Crystal, Symmetry, System, Functional, Result
Sr2MnCmO6, P21/c, -, r²SCAN+U, number of 2p electrons per oxygen atom in filled states 5.0; centroid of the occupied O 2p PDOS (EF = 0) -2.66 eV
Cu2ScGaO4, P-3m1, -, r²SCAN, nearest-neighbour Cu–O distance 1.83 angstrom; nearest-neighbour Ga–O distance 2.03 angstrom; nearest-neighbour Sc–O distance 2.08 angstrom
WTeSe, P-6m2, T = 600 K, r²SCAN+rVV10, frequency below which phonons contribute 50% of κL 63 cm⁻¹; frequency below which phonons contribute 90% of κL 101 cm⁻¹
6H SiC(10-10) on P63mc AlN(10-10), -, -, r²SCAN+rVV10 with HSE06 band edges, valence-band edge of SiC above that of AlN 1.90 eV; conduction-band edge of SiC above that of AlN -0.83 eV